1. In5AlP2As4 (space group Pm): PBE unit cell volume 329.0 Å³, number of formula units Z 1
2. BaPdGa (space group P2_13): SevenNet-0 (machine-learned potential) unit cell volume (12 atoms) 332.0 Å³
3. AuTa3O8 (space group Ibam): r2SCAN unit-cell volume 534.7 Å³, number of atoms in the cell 48
4. Ba5Ga5Sn (space group P-6m2): HSE06 conventional cell volume 344.7 Å³, number of formula units Z 1
5. RaZrSe3 (space group P6_3/mmc): r2SCAN+rVV10 volume of the conventional unit cell (10 atoms) 291.4 Å³
6. MnCo7 (space group Im-3m): r2SCAN unit-cell volume (16 atoms) 180.5 Å³
7. 3R-WS2 (space group R3m): r2SCAN+D3(BJ)+SOC unit-cell volume (hexagonal axes) 161.6 Å³, number of atoms in the cell 9
8. LiTiSi (space group P4/nmm): r2SCAN unit cell volume 89.28 Å³, number of atoms in the cell 6, volume per atom 14.88 Å³
9. Na2Mn3C9Cl8 (space group P-3m1): r2SCAN+rVV10 unit cell volume 769.1 Å³, number of atoms in the cell 44
10. NaAu2Tl (space group Cmcm): r2SCAN cell volume (Z = 4) 370.6 Å³
11. CaO6I2 (space group C2/c): MACE-MPA-0 (machine-learned potential) unit cell volume 602.8 Å³, number of formula units Z 4
12. Sr2InAlO5 (space group Cmc2_1): r2SCAN conventional cell volume (Z = 4) 496.1 Å³
13. RhNiCuAl3 (space group Amm2): SG4 volume of the unit cell 156.3 Å³, number of formula units Z 2
14. C28H26Ge2 (space group P-1): HSE06+D3 cell volume (56 atoms) 603.8 Å³
15. Ga2AlAsTeS2 (space group Cm): r2SCAN cell volume 337.8 Å³, number of formula units Z 2, volume per atom 24.13 Å³
16. Li3PdF6 (space group R-3): r2SCAN unit cell volume (hexagonal axes) 667.2 Å³, number of formula units Z 6
17. NbAuAl (space group P-6m2): r2SCAN conventional cell volume (3 atoms) 50.59 Å³
18. Ba2TlNbO6 (space group Fm-3m): SevenNet-l3i5 (machine-learned potential) cell volume V (Z = 4) 628.5 Å³, volume per atom 15.71 Å³
19. C14H18Cl2HgN2 (space group P-4b2): r2SCAN+rVV10 volume of the unit cell 757.8 Å³, number of formula units Z 2, volume per atom 10.24 Å³
20. La4PdAuSn8 (space group Cm): MACE-MPA-0 (machine-learned potential) unit cell volume (Z = 2) 777.9 Å³
21. PmCo5 (space group P6/mmm): r2SCAN unit-cell volume (6 atoms) 85.14 Å³
22. CsKIn2Cl6 (space group R3): MS0 conventional cell volume (hexagonal axes) 981.5 Å³, number of formula units Z 3, volume per atom 32.72 Å³
23. Y5GeS4 (space group I4/m): r2SCAN volume of the unit cell 441.4 Å³, number of atoms in the cell 20
24. KCdClBr2 (space group P2_1/m): WC unit cell volume 306.6 Å³, number of formula units Z 2